{"compound": "rubidium manganese gold arsenide (RbMn2AuAs2)", "space_group": "I4/mmm", "method": "r2SCAN+rVV10", "formation energy [eV per atom]": -0.5}
{"compound": "Eu2RhH5", "space_group": "I4mm", "method": "r2SCAN", "formation energy [eV per atom]": -0.7}